Computed values

TaW<sub>7</sub>C<sub>8</sub> (P-6m2)
functional: r2SCAN
density: 15.40 g/cm^3
ΔE vs. competing phases: 52 meV/atom
crystal binding energy relative to isolated atoms: 7.98 eV atom⁻¹
total density of states (TDOS) at E<sub>F</sub>: 0.22 per eV per atom

Y<sub>4</sub>Hf<sub>5</sub>N<sub>10</sub> (C2/m)
functional: r2SCAN
formation energy from the elements: -1.9 eV atom⁻¹

NaAlSeS (I2<sub>1</sub>2<sub>1</sub>2<sub>1</sub>)
functional: r2SCAN
unsigned quadrupole coupling constant (QCC) of S: 11.5 MHz
highest nuclear quadrupole resonance frequency of sulfur: 6.44 MHz

MgZrSn (P4/nmm)
functional: r2SCAN
Fermi-level DOS including spin-orbit effects: 0.42 per eV per atom

Zn<sub>3</sub>InO<sub>4</sub> (I-42m)
functional: SG4
computed E<sub>gap</sub>: 0.0 eV

PaBr<sub>2</sub>Cl<sub>2</sub> (Cmmm)
functional: r2SCAN+rVV10
computed minimum direct energy gap: 0.85 eV
computed fundamental gap including spin–orbit effects: 0.75 eV

PtGaO4 (I41md)
functional: r2SCAN
bulk elastic modulus: 233 GPa

trigonal Se (P3121), interstitial H
functional: r2SCAN+rVV10 with HSE06 band edges
no. of unpaired e⁻ (charge +1): 0.00
no. of unpaired e⁻ (charge 0): 1
no. of unpaired e⁻ (charge -1): 0.00

hexagonal Y<sub>2</sub>O<sub>3</sub> (P-3m1), electrons in the conduction band
functional: r2SCAN + spin-orbit coupling
largest ratio of power factor to scattering time at room temperature: 7.3 ×10¹⁰ W/(m K² s)
largest ratio of power factor to scattering time at 600 K: 22 ×10¹⁰ W/(m K² s)
largest ratio of power factor to scattering time at 900 K: 47 ×10¹⁰ W/(m K² s)

MgIn<sub>2</sub>Sn<sub>6</sub> (C2/m)
functional: HSE06
computed E<sub>gap</sub>: 0.0 eV

BaZnO<sub>2</sub> (Cmcm), 8 GPa
functional: PBEsol
remark: doubtful: differences from other cells or methods may come from unequal k-meshes, smearings or other settings; without LO-TO splitting
top zone-centre optical mode: 697 cm^-1

NiPtAl (I4mm)
functional: r2SCAN
real part of the dielectric constant at a wavelength of 633 nm: -4.1
ε<sub>2</sub> at 633 nm: 12

BiGaTe (Pm), temp. 300 K
functional: r2SCAN+rVV10
third-order anharmonic force in classically sampled thermal configurations as a percent of the harmonic force: 18
100 × τ<sub>4ph</sub>⁻¹/τ<sub>total</sub>⁻¹ for heat-carrying modes: 11
100 × κ<sub>C</sub>/(κ<sub>P</sub> + κ<sub>C</sub>): 1

NaCl-type MgSe, Se<sub>i</sub> defect
functional: HSE06
E(1+/2+) - E<sub>VBM</sub>: 0.42 eV
E<sub>CBM</sub> - E(1+/2+): 2.24 eV
E(0/1+) - E<sub>VBM</sub>: 0.82 eV
E<sub>CBM</sub> - E(0/1+): 1.83 eV

HfTaIr<sub>4</sub>Zn<sub>2</sub> (P4/mmm)
functional: PET-OMat-S (machine-learned potential)
Hill-averaged shear modulus G<sub>H</sub>: 81.52 GPa
Young's modulus (Voigt–Reuss–Hill average): 217.7 GPa
c<sub>11</sub>: 294.7 GPa
c<sub>12</sub>: 163.6 GPa
c<sub>13</sub>: 197.1 GPa
c<sub>33</sub>: 276.4 GPa

C<sub>13</sub>H<sub>17</sub>N<sub>3</sub>OS (P-1)
functional: r2SCAN+rVV10
formation energy from the elements: -0.1 eV atom⁻¹

AcCuSb<sub>2</sub> (P4/nmm)
functional: r2SCAN+rVV10
Fermi-level DOS including spin-orbit effects: 0.29 per eV per atom

NbV<sub>2</sub>Mo<sub>6</sub> (P-1)
functional: r2SCAN
unscreened Drude plasma energy: 6.88 eV
unscreened plasma energy (minimum over polarisation directions): 6.39 eV
lowest-energy plasmon: 11.09 eV
plasmonic figure of merit −ε′/ε″ at 633 nm: 0.11
solar absorptance at zero transmittance: 33 %
daylight transmission at 10 nm thickness: 15 %

RaGdB<sub>12</sub> (P4/mmm)
functional: r2SCAN
formation energy from the elements: -0.4 eV atom⁻¹

Ga3AlP2As2 (Fmm2)
functional: PBEsol
bulk elastic modulus: 78 GPa

Mn<sub>2</sub>PtAu<sub>4</sub> (C2/m)
functional: r2SCAN
unsigned on-site spin magnetic moment (Mn, w/ SOC): 4.19 μB
unsigned on-site spin magnetic moment (Pt, w/ SOC): 0.14 μB
total m<sub>s</sub> (with SOC): 8.69 μB per formula unit

PtAlPb (F-43m)
functional: HSE06
cell volume per atom: 21 Å^3/atom

SrMg<sub>3</sub>TiN<sub>4</sub> (I4<sub>1</sub>/a), Li<sub>Mg</sub> defect, Wyckoff site 16f, x = 0.02, y = 0.41, z = 0.56, optimal growth conditions for forming this defect
functional: r2SCAN with HSE06 band edges
remark: further charges may be stable
E<sub>f</sub>(q = +1, E<sub>F</sub> = E<sub>VBM</sub>): 2.65 eV
E<sub>f</sub>(q = 0, E<sub>F</sub> = E<sub>VBM</sub>): 1.82 eV
E<sub>f</sub>(q = -1, E<sub>F</sub> = E<sub>VBM</sub>): 2.34 eV

LuScVFe3 (P213)
functional: PBEsol+DMFT at 600 K with a fixed double counting
relative DMFT spectral weight of the magnetic ions at the poorer gap edge (taken as 0 for no gap or a gap set by a wide band): 0.00 %

Ca<sub>2</sub>AmSbO<sub>6</sub> (Pc)
functional: r2SCAN
Sb-site V<sub>zz</sub>: -2.55 ×10²¹ V/m²
EFG asymmetry parameter η at the Sb site: 0.69
unsigned quadrupole coupling constant (QCC) of Sb: 33.5 MHz
highest nuclear quadrupole resonance frequency of antimony: 9.35 MHz

ScZrZnGa (F-43m)
functional: r2SCAN
Sc-3d N(E<sub>F</sub>) per eV per Sc atom: 0.45
Zr-4d N(E<sub>F</sub>) per eV per Zr atom: 0.67
Zn-3d N(E<sub>F</sub>) per eV per Zn atom: 0.006
Ga-4s N(E<sub>F</sub>) per eV per Ga atom: 0.023
Ga-4p N(E<sub>F</sub>) per eV per Ga atom: 0.054

C14 Laves phase Mo<sub>2</sub>Ni<sub>3</sub>Si
functional: r2SCAN + spin-orbit coupling
Mo orbital magnetic moment (spin quantization axis along a): -0.004 μB

Ca<sub>4</sub>Cu<sub>2</sub>Zn<sub>3</sub> (C2/m)
functional: r2SCAN
N(E<sub>F</sub>): 0.51 per eV per atom

MgGa<sub>6</sub>Al<sub>5</sub>Nb<sub>3</sub>O<sub>24</sub> (Cm)
functional: r2SCAN, of the electrons alone, at long wavelengths
birefringence Δn: 0.409
index of refraction: 2.024

Sr<sub>3</sub>CaGa<sub>2</sub> (Immm)
functional: r2SCAN
elastic constant C<sub>44</sub>: 8.5 GPa
elastic constant C<sub>55</sub>: 10.2 GPa
elastic constant C<sub>66</sub>: 13.9 GPa

Tm<sub>2</sub>NiSn<sub>6</sub> (Cmmm)
functional: r2SCAN
Fermi-level DOS including spin-orbit effects: 0.32 per eV per atom

CoPdCu<sub>2</sub>N (P4/mmm), (001) biaxial strain, ε = -4.5%
functional: AM05
density of states within about 0.2 eV of the Fermi energy: 0.680 states/eV per atom
DOS spin polarization near E<sub>F</sub>: -63.26 %
maximum local spin moment: 1.323 μB
half-trace of the in-plane stress tensor (compression negative): -18.83 GPa